Computed values

Formula & Symmetry & System & Theory & Result \\
\hline
BiAlS3 & P21/c & (10-2) surface, ending in S over Bi & r2SCAN+rVV10 & outward shift δz of outer S atoms with respect to mid-slab 0.06 angstrom \\
tetragonal Bi$_4$Sr$_{10}$O$_3$ & I4/mmm & (101) surface plane, terminated by half a layer of SrO, with Sr, SrO and Sr beneath & r2SCAN+rVV10 & outward shift δz of outer Sr atoms with respect to mid-slab 0.19 angstrom; outward shift δz of outer O atoms with respect to mid-slab -0.19 angstrom \\
tetragonal Mg$_2$BaF$_6$ & P4/mmm & (101) surface plane, terminated by half a layer of F, with F and MgF beneath & r2SCAN meta-GGA & outward shift δz of outer F atoms with respect to mid-slab -0.15 angstrom \\
orthorhombic Pd$_2$Se$_3$ & Cmcm & (010) surface plane, terminated by 2 Se, with Se beneath & r2SCAN+rVV10 & outward shift δz of outer Se atoms with respect to mid-slab 0.01 angstrom \\
Ca5Mg4Rh4 & I4/m & (100) surface, ending in half a plane of Ca over Rh & r2SCAN meta-GGA & outward shift δz of outer Ca atoms with respect to mid-slab 0.07 angstrom \\
tetragonal Cu$_3$EuPb$_2$Sr$_2$O$_8$ & P4/mmm & (101) surface plane, terminated by half a layer of Eu, with PbO beneath & r2SCAN meta-GGA & outward shift δz of outer Eu atoms with respect to mid-slab -0.15 angstrom \\
triclinic LaAgSe$_2$O$_8$ & P$\bar{1}$ & (01$\bar{1}$) surface plane, O-terminated, with half a layer of O, LaSe and O beneath & r2SCAN meta-GGA & outward shift δz of outer O atoms with respect to mid-slab -0.01 angstrom \\
tetragonal BiGaPd$_2$Zr$_2$ & I$\bar{4}$2d & (001) surface plane, terminated by half a layer of Pd, with Zr beneath & r2SCAN meta-GGA & outward shift δz of outer Pd atoms with respect to mid-slab -0.34 angstrom \\
AgZnScF6 & P-31c & (0001) surface, ending in half a plane of Ag over 3 F & r2SCAN meta-GGA & outward shift δz of outer Ag atoms with respect to mid-slab -0.57 angstrom \\
monoclinic TeSeO & P2$_1$/m & (001) surface plane, Se-terminated, with Te beneath & r2SCAN+rVV10 & outward shift δz of outer Se atoms with respect to mid-slab 0.06 angstrom \\
orthorhombic V$_3$CaO$_7$ & Pnma & (100) surface plane, Ca-terminated, with 2 O, O and 2 V beneath & r2SCAN+U & outward shift δz of outer Ca atoms with respect to mid-slab -0.61 angstrom \\
δ-Ni2Al3 & P-3m1 & (01-11) surface, ending in Al over Ni & r2SCAN meta-GGA & outward shift δz of outer Al atoms with respect to mid-slab -0.26 angstrom \\
Nd7S6Cl9 & P2/c & (311) surface, ending in Cl over Cl, Cl and S2Cl2 & r2SCAN+rVV10 & outward shift δz of outer Cl atoms with respect to mid-slab 0.00 angstrom \\
trigonal Sr$_3$Te$_2$S & P$\bar{3}$m1 & (10$\bar{1}$1) surface plane, terminated by half a layer of S, with Sr beneath & r2SCAN+rVV10 & outward shift δz of outer S atoms with respect to mid-slab -0.36 angstrom \\
orthorhombic RhNi$_2$S$_4$ & Imma & (011) surface plane, terminated by half a layer of Ni$_2$Rh, with 4 S beneath & r2SCAN meta-GGA & outward shift δz of outer Rh atoms with respect to mid-slab -1.53 angstrom \\
tetragonal Fe$_8$Ba$_6$S$_{15}$ & I4/m & (110) surface plane, terminated by half a layer of Ba$_2$S, with S beneath & r2SCAN meta-GGA & outward shift δz of outer Ba atoms with respect to mid-slab -0.46 angstrom; outward shift δz of outer S atoms with respect to mid-slab -0.22 angstrom \\